| Crystal | Symmetry | Case | Method | Remark | Result | measured |
|---|---|---|---|---|---|---|
| C₂₂H₂₄O₁₆Sm₂ | P1̄, no. 2 | - | r2SCAN+rVV10 | - | O 2p electron count per atom (filled states) 4.8; centroid of the occupied O 2p PDOS (E_VBM = 0) -3.19 eV | - |
| Ni1 Pr1 Sb1 | F4̄3m, no. 216 | - | HSE06 hybrid DFT | 4f levels left out | calculated band gap E_g 0.55 eV | - |
| Ag1 Ba1 Ge2 | Cmcm, no. 63 | - | r2SCAN meta-GGA | - | 450 nm reflectance 35 %; 550 nm reflectance 44 %; 633 nm reflectance 47 %; 650 nm reflectance 48 % | - |
| Hf1 Mg1 Se3 | R3̄, no. 148 | - | r2SCAN meta-GGA | - | formation energy -1.46 eV/atom | - |
| Ba1 Ga2 Mg2 N4 | Cm, no. 8 | - | r2SCAN meta-GGA | - | mean LO phonon frequency ω_LO 57 meV | - |
| NbPt3Al2 | P4/mmm | - | r2SCAN meta-GGA | - | average volume per atom 14.9 Å³/atom | - |
| B2 Fe3 U1 | P6/mmm, no. 191 | - | r2SCAN meta-GGA | - | colour parameter L* 79; a* coordinate in CIELAB color space 3; b* coordinate in CIELAB colour space 3; CIELAB chroma C* 4 | - |
| Hf1 K3 Sc3 Se8 | R3̄m, no. 166 | - | HSE06 hybrid DFT | - | calculated minimum direct band gap 1.96 eV; bandgap calculated with spin–orbit coupling (SOC) 1.79 eV; calculated direct band gap with SOC 1.79 eV | - |
| Hf3 Mo1 | Immm, no. 71 | - | rMS-RPBEl | - | average volume per atom 20.1 Å³/atom | - |
| 4H-AlN | - | - | r2SCAN meta-GGA | - | position of the strongest Raman peak 660 1/cm; Raman peak area percent (strongest line) 29; average electronic dielectric constant 4.24 | AlN (zinc blende, F-43m): electronic permittivity = 4.2 |
| Cs1 O7 P2 Y1 | P2₁/c, no. 14 | - | r2SCAN meta-GGA | - | Cs 5p electron count per atom (filled states) 6.0; centroid of the occupied Cs 5p PDOS (E_VBM = 0) -6.01 eV; Y 4d electron count per atom (filled states) 1.1; centroid of the occupied Y 4d PDOS (E_VBM = 0) -3.35 eV; P 3p electron count per atom (filled states) 1.1; centroid of the occupied P 3p PDOS (E_VBM = 0) -4.92 eV | - |
| C₆H₇ClN₂O₂ | P1̄, no. 2 | - | r2SCAN+rVV10 | - | second-order elastic constant C45 -3.0 GPa; second-order elastic constant C46 1.3 GPa; second-order elastic constant C56 -1.5 GPa | - |
| As1 Co1 S1 | Pmn2₁, no. 31 | Se(S) defect, in the growth that favours it most | r2SCAN with HSE06 band edges | - | E_f(q = 0, E_F = E_VBM) 0.05 eV | - |
| Zr3Se4 | Cmmm | - | r2SCAN meta-GGA | - | second-order elastic constant C11 129 GPa; second-order elastic constant C12 28.1 GPa; second-order elastic constant C13 92.2 GPa; second-order elastic constant C22 231 GPa; second-order elastic constant C23 18.3 GPa; second-order elastic constant C33 140 GPa | - |
| Hg2GeSiP4 | I-4 | - | r2SCAN meta-GGA | - | lattice vibrational free energy at 50 K 42 meV per atom; lattice vibrational free energy at 100 K 38 meV per atom; lattice vibrational free energy at 200 K 19 meV per atom; lattice vibrational free energy at 298 K -8 meV per atom; lattice vibrational free energy at 600 K -133 meV per atom; lattice vibrational free energy at 1000 K -356 meV per atom | - |
| Ca1 O6 Sr5 | C2/m, no. 12 | - | HSE06 hybrid DFT | - | calculated band gap E_g 4.84 eV | - |